First-principles data

* SrPdF6 [R-3]: DFT-r2SCAN (remark: without LO-TO splitting) top zone-centre optical mode 590 1/cm
* Ba<sub>3</sub>CaRe<sub>2</sub>N<sub>6</sub> [P-3m1]: DFT-r2SCAN energy above the ground-state hull 0.0 meV atom⁻¹, cohesive energy E<sub>c</sub> 5.32 eV atom⁻¹, density 6.08 g/cm^3, spin-orbit-corrected formation energy per atom -0.973 eV atom⁻¹
* pilsenite (Bi<sub>4</sub>Te<sub>3</sub>): rev-vdW-DF2 net magnetization 0.00 μ_B/atom
* K<sub>3</sub>GdAs<sub>2</sub>S<sub>8</sub> [C2/c]: r2SCAN+rVV10 specific heat at constant volume at 298 K 0.468 J/g·K
* Ca<sub>2</sub>Zn<sub>7</sub> [R-3m]: DFT-r2SCAN reflectance at 450 nm 64 %, reflectance at 550 nm 62 %, reflectance at 633 nm 70 %, reflectance at 650 nm 71 %
* α-Pt<sub>2</sub>Si(112)/tetragonal CuGaSe<sub>2</sub>(110) stack: r2SCAN+rVV10 (remark: this method failed a lab check: work of separation) ideal work of separation (W<sub>sep</sub>) 1.36 J m-2
* CdGa<sub>2</sub>SnAs<sub>4</sub> [I-42m], Bi<sub>Sn</sub>, site fraction 1/5: DFT-HSE06 (remark: doubtful: the moment doesn't fit the electron count, so bands are partly filled on this k-mesh) theoretical energy of the lowest unoccupied state relative to the highest occupied state 0.000 eV, net spin magnetization integrated over the cell 0.750 Bohr magnetons, largest local magnetic moment (spin contribution) 0.091 Bohr magnetons
* AlNbO<sub>4</sub> [I-4m2], starting from the I-4m2 structure: DFT-PBEsol (remark: doubtful) m<sub>e</sub>* 0.53 m0